Al$_{2}$O$_{3}$(0001) (R$\bar{3}$c) with an AsS$_{2}$(100) (P2$_{1}$) overlayer was studied in r2SCAN+rVV10, where its work of separation (WoS) equals 0.672 J/m2, its closest atomic contact across the interface equals 1.93 Å and its interface dipole potential step ΔV equals -0.0391 eV.